Q: What does DFT-r2SCAN give for Hf₂N₂S [Immm]?
A: The mean on site force constant (Hf) is 301 N/m, the mean on site force constant (N) is 274 N/m and the mean on site force constant (S) is 117 N/m.